| Compound | Space group | Functional | net moment m per formula unit [μ_B] |
|---|---|---|---|
| Cr9Si2O15(CH3)2(BO3) | P3 | r2SCAN+U+rVV10 | 0.00 |
| Nb4PtSiSb2 | I4/mcm | DFT (r2SCAN) | 0.00 |